DFT results

TeSe3O (P1) | r²SCAN+rVV10 and r²SCAN | Raman shift Δν̃ of the most intense peak: 167 cm-1 | integrated intensity of the strongest Raman line as a percentage of the total: 18 | absolute Raman scattering efficiency of the strongest line: 15000 ×10⁻⁹ per cm per sr | total Raman scattering efficiency S: 84000 ×10⁻⁹ per cm per sr | isotropic average of the electronic dielectric tensor: 8.71
trigonal Ni₄Cu₅Ru₃ intermetallic (P3m1) | MACE-MPA-0 (machine-learned potential) | elastic stiffness constant C11: 305.9 GPa | elastic stiffness constant C12: 148.8 GPa | elastic stiffness constant C13: 107.2 GPa | elastic stiffness constant C33: 346.5 GPa | elastic stiffness constant C44: 38.28 GPa
monoclinic CrAu₈Ga₂ intermetallic (C2/m) | r²SCAN with spin–orbit coupling | anisotropy constant K: 0.18 MJ/m³ | anisotropy energy E_ani: 0.22 meV per magnetic atom | magnetocrystalline anisotropy field μ₀H_A: 1.8 T | magnetic hardness parameter κ: 1.86 | upper limit of the energy product: 13 kJ/m³ | spin magnetisation: 0.26 T
rhombohedral ZrSe₂ (zirconium selenide) (R3̄m) | r²SCAN+rVV10 | ΔHf: -1.56 eV/atom
Sc2Zn3Ga3 (Pmmm) | r²SCAN with the coupling to phonons | electronic specific heat coefficient γ calculated with r2SCAN: 9.80 mJ/(mol K²)
monoclinic Ti(NO₃)₄ (P2₁/c) | r²SCAN+rVV10 | distance between the nearest nitrogen and oxygen atoms: 1.18 angstrom | distance between the nearest titanium and oxygen atoms: 2.06 angstrom
scheelite-type RbReO₄, (101) surface, O termination above O, Re and O | r²SCAN | displacement of surface oxygen atoms away from the middle of the slab: -0.16 angstrom
BaMn2O(PO4)2 (C2) | r²SCAN+U | average volume per atom: 13.3 A^3/atom
tetragonal HoB₂C₂ (P4/mbm), conduction electrons | HSE06 | maximum power factor per unit relaxation time (PF/τ) at 300 K: 1.4 ×10¹⁰ W/(m K² s) | maximum power factor per unit relaxation time (PF/τ) at 600 K: 5.2 ×10¹⁰ W/(m K² s) | maximum power factor per unit relaxation time (PF/τ) at 900 K: 9.2 ×10¹⁰ W/(m K² s)
CaLa2Zn2 (P4/mbm) | r²SCAN | d ln μ/d ln V of the magnetic moment μ: 0.10 | K: 36.6 GPa
tetragonal Ga₂SbP (P4̄m2) | r²SCAN+rVV10 | ΔE_hull: 77 meV per atom | E_coh per atom: 3.39 eV/atom | density ρ: 5.05 g/cm³ | energy of formation including the spin-orbit interaction: -0.284 eV/atom
K3PuSb2Se6 (C2/m) | HSE06 | calculated band gap: 2.04 eV